First-principles data

monoclinic Ba4I4SSe3 (C2, #5)
functional: DFT-HSE06
cell volume (Z = 2): 947.5 Å³

monoclinic Cl3HS3Zr2 (Cm, #8)
functional: DFT-r2SCAN
cell volume V: 454.7 Å³
number of formula units Z: 2

orthorhombic CeH3Ir (Cmcm, #63)
functional: DFT-r2SCAN
volume of the unit cell: 224.2 Å³
number of formula units Z: 4

rhombohedral C3STa6 (R-3m, #166)
functional: r2SCAN+rVV10
unit cell volume (hexagonal axes, 60 atoms): 851.4 Å³

rhombohedral Cd3MgPd6Si2 (R3m, #160)
functional: BEEF-vdW
volume of the conventional unit cell (hexagonal axes): 615.4 Å³
number of formula units Z: 3
volume per atom: 17.10 Å³

monoclinic C4HfNbTi2 (P2/m, #10)
functional: PET-OMat-S (machine-learned potential)
unit cell volume (Z = 1): 88.72 Å³

Na3Ba2US6 (C2/m)
functional: r2SCAN+rVV10
unit cell volume (Z = 2): 634.3 Å³

pyrite-type MgSe2
functional: DFT-r2SCAN
unit-cell volume (12 atoms): 271.2 Å³

hexagonal Bi2MnSr2 (P-6m2, #187)
functional: DFT-r2SCAN
volume of the unit cell: 174.1 Å³
number of atoms in the cell: 5

monoclinic Br2ClGe3I6Rb3 (Cm, #8)
functional: DFT (LDA)
cell volume (Z = 2): 1046 Å³

orthorhombic Ge7HfN8O4 (Imm2, #44)
functional: DFT-r2SCAN
cell volume V (40 atoms): 542.9 Å³

MgHf2C (P63/mmc)
functional: MS-B86bl
unit-cell volume: 146.0 Å³
number of atoms in the cell: 8
volume per atom: 18.25 Å³

hexagonal N2TiW (P-6m2, #187)
functional: MACE-MPA-0 (machine-learned potential)
unit cell volume: 39.12 Å³
number of formula units Z: 1

hexagonal PtRuTi (P63/mmc, #194)
functional: PET-OMAD-S (machine-learned potential)
volume of the conventional unit cell: 87.00 Å³
number of atoms in the cell: 6

cubic Se2Zr (Fm-3m, #225)
functional: DFT-PBEsol
cell volume V (12 atoms): 275.4 Å³
volume per atom: 22.95 Å³

Os4ZnAl6Si (P2)
functional: DFT-r2SCAN
cell volume: 163.6 Å³
number of atoms in the cell: 12